full-Heusler YPd$_2$Bi
functional: r2SCAN
distance to the convex hull: 107 meV per atom
cohesive energy: 4.41 eV/atom
electronic density of states at the Fermi level N(E$_F$): 0.27 per eV per atom
bare Sommerfeld coefficient: 2.56 mJ/(mol K²)
D$_{calc}$: 10.36 g/cm³
E$_{form}$ (SOC): -0.720 eV/atom

MnGa$_4$Al in I4/mcm, #140
functional: r2SCAN
distance to the convex hull: 83 meV per atom
cohesive energy: 3.07 eV/atom
electronic density of states at the Fermi level N(E$_F$): 0.41 per eV per atom
bare Sommerfeld coefficient: 5.76 mJ/(mol K²)
D$_{calc}$: 6.02 g/cm³

LaNi$_3$B in Imma, #74
functional: r2SCAN
distance to the convex hull: 0.0 meV per atom
cohesive energy: 5.25 eV/atom
electronic density of states at the Fermi level N(E$_F$): 0.52 per eV per atom
bare Sommerfeld coefficient: 6.15 mJ/(mol K²)
D$_{calc}$: 7.55 g/cm³

MgPtZn in P-6m2, #187
functional: r2SCAN
distance to the convex hull: 55 meV per atom
cohesive energy: 3.58 eV/atom
electronic density of states at the Fermi level N(E$_F$): 0.27 per eV per atom
bare Sommerfeld coefficient: 1.92 mJ/(mol K²)
D$_{calc}$: 9.98 g/cm³
E$_{form}$ (SOC): -0.608 eV/atom

NbGaSi in Cmcm
functional: r2SCAN
distance to the convex hull: 0.0 meV per atom
cohesive energy: 5.13 eV/atom
electronic density of states at the Fermi level N(E$_F$): 0.22 per eV per atom
bare Sommerfeld coefficient: 1.53 mJ/(mol K²)
D$_{calc}$: 6.85 g/cm³

Na3CeV2Se6 in C2/m
functional: r2SCAN
distance to the convex hull: 20 meV per atom
cohesive energy: 4.05 eV/atom
electronic density of states at the Fermi level N(E$_F$): 0.44 per eV per atom
bare Sommerfeld coefficient: 12.4 mJ/(mol K²)
D$_{calc}$: 4.75 g/cm³

NdPdP in P6$_3$/mmc, #194
functional: r2SCAN
distance to the convex hull: 0.0 meV per atom
electronic density of states at the Fermi level N(E$_F$): 0.30 per eV per atom
bare Sommerfeld coefficient: 2.10 mJ/(mol K²)
D$_{calc}$: 7.72 g/cm³

Ba$_3$SrIr in Cc, #9
functional: r2SCAN+rVV10
distance to the convex hull: 14 meV per atom
cohesive energy: 3.41 eV/atom
electronic density of states at the Fermi level N(E$_F$): 0.74 per eV per atom
bare Sommerfeld coefficient: 8.70 mJ/(mol K²)
D$_{calc}$: 4.64 g/cm³
E$_{form}$ (SOC): -0.137 eV/atom

LaPt$_2$GaAl in P4/nmm, #129
functional: r2SCAN
distance to the convex hull: 6 meV per atom
cohesive energy: 5.48 eV/atom
electronic density of states at the Fermi level N(E$_F$): 0.85 per eV per atom
bare Sommerfeld coefficient: 9.95 mJ/(mol K²)
D$_{calc}$: 10.68 g/cm³
E$_{form}$ (SOC): -1.124 eV/atom

Ca$_5$Ge$_3$O in I4/mcm, #140
functional: r2SCAN
distance to the convex hull: 99 meV per atom
cohesive energy: 3.97 eV/atom
electronic density of states at the Fermi level N(E$_F$): 0.10 per eV per atom
bare Sommerfeld coefficient: 2.16 mJ/(mol K²)
D$_{calc}$: 3.28 g/cm³

CePt$_2$Ge$_2$ in P4/nmm, #129
functional: r2SCAN
distance to the convex hull: 11 meV per atom
cohesive energy: 5.61 eV/atom
electronic density of states at the Fermi level N(E$_F$): 0.59 per eV per atom
bare Sommerfeld coefficient: 7.00 mJ/(mol K²)
D$_{calc}$: 11.75 g/cm³

CaLaY in P4/nmm, #129
functional: r2SCAN
distance to the convex hull: 36 meV per atom
cohesive energy: 3.34 eV/atom
electronic density of states at the Fermi level N(E$_F$): 1.08 per eV per atom
bare Sommerfeld coefficient: 7.65 mJ/(mol K²)
D$_{calc}$: 3.87 g/cm³